| Formula | Symmetry | Theory | Result |
|---|---|---|---|
| CuMgSi2As4 | #82 | DFT-r2SCAN | average net Bader charge per Mg atom 1.59 e; average net Bader charge per Cu atom 0.28 e; average net Bader charge per Si atom 1.21 e; average net Bader charge per As atom -1.07 e |
| RuCoAs2 | #11 | PET-OMat-S (machine-learned potential) | formation enthalpy -0.26 eV/atom |
| Pt2PdPu | #123 | DFT-r2SCAN | main component Vzz of the EFG tensor at Pd -9.10 ×10²¹ V/m²; magnitude of the Pd quadrupole coupling constant 145 MHz; frequency of the uppermost Pd NQR line 43.6 MHz |
| Na3Bi2PuTe6 | C2/m | r2SCAN+rVV10 | NV (300 K) 2.5e+20 cm^-3; VB1–VB2 splitting in the spin channel of the VBM 0.03 eV; absolute energy difference between the majority- and minority-spin VBMs 0.37 eV |
| V3HfS3Se5 | #6 | r2SCAN+D3(BJ) | magnetic moment per atom 0.27 μ_B/atom |
| Sc7SnS5 | Cmcm | DFT-r2SCAN | per-atom electron population of the occupied Sc(3d) states 2.0; mean energy of the filled scandium 3d states measured from the Fermi level -2.86 eV; per-atom electron population of the occupied Sn(5s) states 1.4; mean energy of the filled tin 5s states measured from the Fermi level -7.86 eV; per-atom electron population of the occupied Sn(5p) states 3.3; mean energy of the filled tin 5p states measured from the Fermi level -2.48 eV |
| La5As4N | #79 | r2SCAN+rVV10 | E above hull 102 meV per atom; atomisation energy per atom 5.50 eV/atom; mass density 6.09 g cm⁻³ |
| MgTa | Pm-3m | DFT-r2SCAN | calculated band gap 0.00 eV |